We ran GGA-PBEsol on Li4Cl3Br in C2/m (-1.2% biaxial strain in the (010) plane) and found that its maximum first-shell Li–neighbour separation r_max is 2.640 Å and its perpendicular strain ε⊥ along the (010) normal is 0.704 %.